{"compound": "AgBaSn", "space_group": "No. 194", "method": "DFT (r2SCAN)", "site moments (Sn) [μB]": 0.05}
{"compound": "Cs2PuO2F4", "space_group": "C2/m", "method": "r²SCAN+U", "site moments (Pu) [μB]": 1.67, "site moments (O) [μB]": -0.11}
{"compound": "CeKS4Si", "space_group": "No. 4", "method": "r²SCAN+rVV10", "site moments (Ce) [μB]": 0.99}
{"compound": "F8HgRa2", "space_group": "No. 71", "method": "DFT (r2SCAN)", "site moments (Hg) [μB]": 0.12}
{"compound": "KO8PuV2", "space_group": "No. 12", "method": "r²SCAN+U", "site moments (Pu) [μB]": 2.75}
{"compound": "Na3Ce3TiS8", "space_group": "R-3m", "method": "DFT (r2SCAN)", "site moments (Ce) [μB]": 0.95, "site moments (Ti) [μB]": 0.10}
{"compound": "Nb6RhSb", "space_group": "No. 200", "method": "DFT (r2SCAN)", "site moments (Nb) [μB]": 0.07, "site moments (Rh) [μB]": 0.20}
{"compound": "Cl6CsLiU", "space_group": "No. 149", "method": "r²SCAN+U", "site moments (U) [μB]": 1.89}
{"compound": "CoScSn2", "space_group": "No. 63", "method": "DFT (r2SCAN)", "site moments (Co) [μB]": 0.47}
{"compound": "Br6K2Nb", "space_group": "No. 139", "method": "r²SCAN+rVV10", "site moments (Nb) [μB]": 0.68}
{"compound": "IrK2O12Ta3", "space_group": "No. 166", "method": "DFT (r2SCAN)", "site moments (Ir) [μB]": 0.75}
{"compound": "K2Co(CO3)2·4H2O", "space_group": "No. 14", "method": "r²SCAN+U+rVV10", "site moments (Co) [μB]": 2.64}